Calculated properties

SbB3O6 (C2) was studied in r²SCAN, where its formation energy from the elements equals -2.29 eV atom⁻¹.

LaAg2O4 (C2/c) was studied in r²SCAN, where its formation energy from the elements equals -1.49 eV atom⁻¹.

CuNb₂S₆ (P-1) was studied in HSE06, where its formation energy from the elements equals -0.60 eV atom⁻¹.

Within HSE06, CoCu₇ (Fm-3m) (remark: not the ground state; doubtful) is found to have a formation energy from the elements of 0.00 eV atom⁻¹.